Computed values

formula & space group & functional & resistivity times mean free path along worst axis [×10⁻¹⁶ Ω m²] \\
\hline
ordered Ta0.25Nb0.75Zn2 & P3m1 & r2SCAN & 32.9 \\
LaMgPd4Ga2 & R-3m & r2SCAN & 22.9 \\
Mg3RhAg2In3 & P-62m & r2SCAN & 22.1 \\
GeNb3O6 & P6_3/mcm & r2SCAN & 825 \\
Ba2Au4Ge3As & P-4m2 & r2SCAN & 53.5 \\
LaPdAu3 & P21/m & r2SCAN & 27.3 \\
CaGa5 & I4/mmm & r2SCAN & 135 \\
La3YGe2 & Immm & r2SCAN & 119 \\
ScAg3In & Cmcm & r2SCAN & 46.6 \\
Ba2AuAl7 & P4mm & r2SCAN & 34.0 \\
CaMnNb2N4 & Cmcm & r2SCAN & 577 \\
Y3Ir2PtSn3 & P-62m & r2SCAN & 39.2 \\